{"formula": "monoclinic Sb2Se3", "sg": "C2/m", "xc": "r2SCAN+rVV10", "calculated direct gap E_g^dir [eV]": 0.71, "bandgap calculated with spin–orbit coupling (SOC) [eV]": 0.53, "expt.": "Sb2Se3 (orthorhombic, Pnma): band gap = 1.2 eV; Sb2Se3 (phase not stated): smallest direct gap = 1.17 eV (polycrystal, stoichiometric)"}
{"formula": "trigonal IrKS2", "sg": "P-3m1", "xc": "MS1", "ΔH_f [eV/atom]": -0.67}